Q: What does r2SCAN give for HfAlB4 (space group No. 71)?
A: The states at the Fermi level per eV per atom of its element (Hf 5d) is 0.42, the states at the Fermi level per eV per atom of its element (Al 3p) is 0.044 and the states at the Fermi level per eV per atom of its element (B 2p) is 0.10.

Q: What does r2SCAN give for TiTa2Nb5 (space group I4/mmm)?
A: The states at the Fermi level per eV per atom of its element (Ti 3d) is 1.74, the states at the Fermi level per eV per atom of its element (Ta 5d) is 1.20 and the states at the Fermi level per eV per atom of its element (Nb 4d) is 1.27.

Q: What does r2SCAN give for IrPd2Zn5 (space group I4/mmm)?
A: The states at the Fermi level per eV per atom of its element (Ir 5d) is 0.38, the states at the Fermi level per eV per atom of its element (Pd 4d) is 0.14 and the states at the Fermi level per eV per atom of its element (Zn 3d) is 0.008.

Task: estimate the r2SCAN result for Pd6GeSb (space group P4/mmm).
Answer: states at the Fermi level per eV per atom of its element (Pd 4d) 0.28, states at the Fermi level per eV per atom of its element (Ge 4s) 0.028, states at the Fermi level per eV per atom of its element (Ge 4p) 0.36, states at the Fermi level per eV per atom of its element (Sb 5s) 0.040 and states at the Fermi level per eV per atom of its element (Sb 5p) 0.63

Task: estimate the r2SCAN result for ScZr5 (space group No. 38).
Answer: states at the Fermi level per eV per atom of its element (Sc 3d) 0.49 and states at the Fermi level per eV per atom of its element (Zr 4d) 0.64

Q: What does r2SCAN give for TaRh6Sn (space group No. 123)?
A: The states at the Fermi level per eV per atom of its element (Ta 5d) is 0.25, the states at the Fermi level per eV per atom of its element (Rh 4d) is 0.54, the states at the Fermi level per eV per atom of its element (Sn 5s) is 0.024 and the states at the Fermi level per eV per atom of its element (Sn 5p) is 0.10.

Task: estimate the r2SCAN result for LaMg2Ag2 (space group No. 139).
Answer: states at the Fermi level per eV per atom of its element (La 5d) 1.53, states at the Fermi level per eV per atom of its element (La 4f) 0.16 and states at the Fermi level per eV per atom of its element (Ag 4d) 0.045

Task: estimate the r2SCAN result for Co2Zn (space group No. 139).
Answer: states at the Fermi level per eV per atom of its element (Co 3d) 0.60 and states at the Fermi level per eV per atom of its element (Zn 3d) 0.012

Q: What does r2SCAN give for La2Pt6SiB (space group No. 107)?
A: The states at the Fermi level per eV per atom of its element (La 5d) is 0.56, the states at the Fermi level per eV per atom of its element (La 4f) is 0.074, the states at the Fermi level per eV per atom of its element (Pt 5d) is 0.24, the states at the Fermi level per eV per atom of its element (Si 3p) is 0.33 and the states at the Fermi level per eV per atom of its element (B 2p) is 0.35.

Q: What does r2SCAN give for Ni12In3Sb (space group P4/mmm)?
A: The states at the Fermi level per eV per atom of its element (Ni 3d) is 0.75, the states at the Fermi level per eV per atom of its element (In 5s) is 0.093, the states at the Fermi level per eV per atom of its element (In 5p) is 0.13, the states at the Fermi level per eV per atom of its element (Sb 5s) is 0.022 and the states at the Fermi level per eV per atom of its element (Sb 5p) is 0.15.

Task: estimate the r2SCAN result for Pr6Mg23C (space group No. 225).
Answer: states at the Fermi level per eV per atom of its element (Pr 5d) 1.69 and states at the Fermi level per eV per atom of its element (C 2p) 0.15

Q: What does r2SCAN give for Y2ScIr2 (space group No. 12)?
A: The states at the Fermi level per eV per atom of its element (Y 4d) is 0.55, the states at the Fermi level per eV per atom of its element (Sc 3d) is 0.39 and the states at the Fermi level per eV per atom of its element (Ir 5d) is 0.21.